First-principles data

alpha-Zn₃V₂O₈ | DFT (r2SCAN) | unit cell volume (Z = 4): 576.7 Å³
Mn₇Ge₃ (space group Cmcm) | r²SCAN+rVV10 | unit cell volume: 576.8 Å³ | number of atoms in the cell: 40 | volume per atom: 14.42 Å³
IrCuAl (space group F-43m) | DFT-PBEsol | unit cell volume: 178.7 Å³ | number of atoms in the cell: 12
LuIrAl (space group P-62m) | TM | unit cell volume: 161.7 Å³ | number of atoms in the cell: 9
SrAu₂BiSb (space group P2₁/m) | r²SCAN+rVV10 | unit cell volume: 263.4 Å³ | number of formula units Z: 2
ScNi₂In₂ (space group P-3m1) | DFT (r2SCAN) | unit cell volume (5 atoms): 87.75 Å³ | volume per atom: 17.55 Å³
WMo3S6Se2 (space group Cm) | GFN1-xTB (tight binding) (remark: doubtful: it relaxed to a cell whose proportions differ from the given one's by over 8%) | unit cell volume: 433.3 Å³ | number of formula units Z: 2 | volume per atom: 18.06 Å³
B2 CsCl | rVV10 | unit cell volume (2 atoms): 68.80 Å³
ScZrRu₂ (space group Fm-3m) | AM05 | unit cell volume (Z = 4): 261.4 Å³
ordered Sc₀.₅Ga₀.₅N (space group P3m1) | PET-OMat-S (machine-learned potential) | unit cell volume (4 atoms): 52.92 Å³
TaMoCo3Ni3 (space group Amm2) | hybrid DFT (HSE06) | unit cell volume: 182.5 Å³ | number of atoms in the cell: 16
Sr₂Ir₃O₈ (space group P4₁32) | r²SCAN+rVV10 | unit cell volume (Z = 4): 741.5 Å³
TiGa₆ (space group P6₃/mmc) | DFT (r2SCAN) | unit cell volume: 237.3 Å³ | number of atoms in the cell: 14
In₃VSe₄ (space group I-43m) | PET-OMat-S (machine-learned potential) | unit cell volume (Z = 2): 467.2 Å³
AlBNP (space group P3m1) | PET-MAD-S 1.6+D3(BJ) (machine-learned potential) | unit cell volume (4 atoms): 45.40 Å³
Cu | DFT-PBE | unit cell volume: 48.72 Å³ | number of atoms in the cell: 4
Ag₃SF₂ (space group C2/m) | hybrid DFT (HSE06) | unit cell volume (12 atoms): 196.2 Å³
HfNb₂N (space group P4/nmm) | hybrid DFT (HSE06) | unit cell volume (8 atoms): 120.1 Å³
FeV₂O₄ (space group I4₁/amd) | DFT (r2SCAN) | unit cell volume: 295.1 Å³ | number of atoms in the cell: 28 | volume per atom: 10.54 Å³
HgScSBr (space group Pmmn) | r²SCAN+D4 | unit cell volume: 226.6 Å³ | number of formula units Z: 2
HfZr (space group Pm-3m) | DFT (LDA) | unit cell volume: 41.51 Å³ | number of formula units Z: 1
CsSr5N10 (space group P4/mmm) | r²SCAN+rVV10 | unit cell volume (16 atoms): 282.7 Å³
Zn₂MnAs₂O₉ (space group I4cm) | PBE+U | unit cell volume (56 atoms): 834.4 Å³
AgBiS2 (space group C2/m) | DFT (r2SCAN) | unit cell volume (Z = 4): 366.2 Å³